Simulation summary

When TiOs2Ge [Fm-3m] is calculated with DFT-PBEsol, the conventional cell volume is 222.8 Å³ and the number of formula units Z is 4.
When Bi4Sc5S [Immm] is calculated with PET-MAD-S 1.6 (machine-learned potential), the conventional cell volume (20 atoms) is 505.9 Å³.
We ran DFT-r2SCAN on In2B2N3As [Pmm2] and found that its conventional cell volume (Z = 1) is 108.7 Å³.
When BeLiN [P2_1/c] is calculated with DFT-r2SCAN, the conventional cell volume (Z = 4) is 100.3 Å³ and the volume per atom is 8.360 Å³.
When PbCuDy [P6_3mc] is calculated with DFT-r2SCAN, the conventional cell volume is 133.1 Å³ and the number of atoms in the cell is 6.
We ran SevenNet-l3i5 (machine-learned potential) on Na3HF2 [P-3m1] and found that its conventional cell volume is 79.08 Å³ and its number of formula units Z is 1.
We ran DFT-r2SCAN on HfTiTcB2 [Pmc21] and found that its conventional cell volume is 120.3 Å³ and its number of atoms in the cell is 10.
When VZnN2 [R-3m] is calculated with DFT-HSE06, the conventional cell volume (hexagonal axes) is 109.6 Å³ and the number of atoms in the cell is 12.
We ran DFT-PBEsol on GaNiMn [P6_3/mmc] and found that its conventional cell volume (Z = 2) is 72.75 Å³.
When Al2W3O12 [Pbcn] is calculated with DFT-r2SCAN, the conventional cell volume (Z = 4) is 1048 Å³.
When half-Heusler SnAlLi [F-43m] is calculated with DFT-PBEsol, the conventional cell volume (Z = 4) is 259.8 Å³.
When Ga3B5N6As2 [Pmm2] is calculated with rev-vdW-DF2, the conventional cell volume (16 atoms) is 217.0 Å³ and the volume per atom is 13.56 Å³.
When MoTiC2 [P6_3/mmc] is calculated with DFT-r2SCAN, the conventional cell volume (Z = 2) is 80.72 Å³.
When Rh2Ni4Ac3B6C3 [I4/mmm] is calculated with DFT-r2SCAN, the conventional cell volume (Z = 2) is 458.6 Å³ and the volume per atom is 12.74 Å³.
When Ba3S2Se [P-3m1] is calculated with DFT-PBEsol, the conventional cell volume (6 atoms) is 196.9 Å³.
We ran DFT-PBE on Y3H4O2 [I4/mmm] and found that its conventional cell volume (Z = 2) is 232.0 Å³.